| Crystal | Space group | Method | Result |
|---|---|---|---|
| double perovskite Ba2YSbO6 | - | r2SCAN meta-GGA | highest NQR line (O) 1.21 MHz |
| rhombohedral BaYB2O6 | #148 | GGA-PBEsol | lowest optical phonon at the zone centre (negative if imaginary) 41.86 cm⁻¹ |
| hexagonal TaNb2C3 | #190 | DFT-LDA | density of states within about 0.4 eV of the Fermi level 0.619 states/eV per atom |
| monoclinic C10H10ClNO4 | #11 | r²SCAN+rVV10 | bulk over shear modulus 2.40; longitudinal sound speed 3.87 km/s; transverse sound speed 2.00 km/s; mean sound speed 2.24 km/s; Debye temperature 315 K; minimum lattice thermal conductivity 0.98 W/(m K) |
| trigonal Au3CuIn2 | #156 | BEEF-vdW | theoretical band gap 0.0 eV |
| monoclinic Sr6Si2NH | #14 | r²SCAN+rVV10 shifted to the HSE06 gap | refractive index at 589 nm (at 19° from a) 4.05; refractive index at 589 nm (along b) 4.17; refractive index at 589 nm (at 54° from c) 4.19 |
| tetragonal Sr2NiCu3Ge4 | #115 | r2SCAN meta-GGA | elastic constant (C11) 143 GPa; elastic constant (C12) 39.6 GPa; elastic constant (C13) 61.8 GPa; elastic constant (C33) 130 GPa; elastic constant (C44) 41.7 GPa; elastic constant (C66) 34.3 GPa |
| trigonal FrCe(SO4)2 | #147 | r²SCAN+U | electron density of states mass 21 m_e; effective density of conduction states at 300 K 2.4e+21 per cm³; distance to the next conduction band of its spin 0.00 eV; distance to the conduction bottom of the other spin 0.79 eV; hole density of states mass 30 m_e; effective density of valence states at 300 K 4e+21 per cm³ |
| tetragonal CaYH4 | #123 | r2SCAN meta-GGA | bulk modulus 63 GPa |
| tetragonal CaCo4Zn8 | #139 | r2SCAN meta-GGA | field gradient Vzz (Ca) 3.05 ×10²¹ V/m²; field gradient's asymmetry (Ca) 0.00; quadrupole coupling size (Ca) 3.01 MHz; highest NQR line (Ca) 0.644 MHz; field gradient Vzz (Co) 2.18 ×10²¹ V/m²; field gradient's asymmetry (Co) 0.99 |
| trigonal Ca2Ga2Se2S3 | #164 | HSE06+D3 | theoretical least direct gap 1.98 eV; theoretical band gap with spin-orbit coupling 1.94 eV; density 3.76 g/cm³; energy above competing phases 41 meV/atom |
| tetragonal Pd3Au | #139 | SevenNet-0 (machine-learned potential) | volume 16 Å³/atom |